Task: estimate the rev-vdW-DF2 result for scheelite-type strontium molybdate.
Answer: lattice constant a 5.412 Å and lattice constant c 12.014 Å
When it is measured, a = 5.371, c = 11.964 Å (tetragonal).